DFT (r2SCAN) predicts that Ta4W (space group I4/m) has a unit cell volume of 175.8 Å³ and a number of atoms in the cell of 10. DFT (r2SCAN) predicts that ScZrN (space group #109) has a unit cell volume of 194.0 Å³ and a number of formula units Z of 4.